Simulation summary

formula	space group	case	functional	theoretical band gap [eV]
TcIrSi$_{3}$	Pbcn, No. 60	-	PBEsol	0.80
CaO2	Pa-3	-	HSE06	5.74
NpF$_{3}$ (neptunium trifluoride)	P6$_{3}$/m, No. 176	-	HSE06	3.52
FePdPt$_{2}$	P4/mmm, No. 123	-0.75% uniaxial strain along [110]	HSE06	0.00
BaMnAsF	P4/nmm	-	HSE06	1.86
inverse Heusler Fe$_{2}$CoSi	F$\bar{4}$3m, No. 216	+0.75% biaxial strain in the (001) plane	LDA	0.00
ReO$_{2}$F$_{3}$ (rhenium dioxide trifluoride)	P2$_{1}$/c, No. 14	-	HSE06	5.29
ScHf$_{2}$Zn$_{9}$	C2/m, No. 12	-	HSE06	0.00
MgPb$_{4}$S$_{5}$	R$\bar{3}$m, No. 166	-	r2SCANh	0.94
La2CuZnSi2	P-6m2	-	OFR2	0.00
PdAgSn$_{4}$	P4/mmm, No. 123	-	r2SCAN	0.00
Zr$_{2}$Co$_{2}$Sn	Cmmm, No. 65	(100) surface plane, 7.7 Å film	WC	0.00
Mg3BeP2O	P4/mmm	-	PBEsol	0.00
SrLa$_{2}$Mn$_{2}$O$_{7}$	I4/mmm, No. 139	-	HSE06	0.00
Ga$_{2}$In$_{2}$P$_{3}$As	I$\bar{4}$m2, No. 119	-	HSE06	1.26
CsTl$_{2}$Bi$_{2}$Cl$_{9}$	P$\bar{3}$m1, No. 164	-	r2SCAN+rVV10	3.25
Na$_{2}$CdGe$_{2}$Se$_{6}$	Cc, No. 9	-	r2SCAN	1.91
Nb3VO8F4	Pmm2	on the lattice of TaNb3O8F4	PBEsol	1.52
BaCuN	C2/c	-	HSE06	0.56
RbTlI$_{2}$	P4/mmm, No. 123	-	r2SCAN+rVV10	2.33
Li$_{2}$EuGeSe$_{2}$S$_{2}$	C2, No. 5	-	HSE06	2.00
BeCd3Se4	I-42m	on the lattice of BeZn3Se4	LAK	2.54
Ta$_{5}$Rh	P4/mmm, No. 123	-2% biaxial strain in the (001) plane	HSE12	0.00
NbCrCo	Imma, No. 74	at 3 GPa	BEEF-vdW	0.00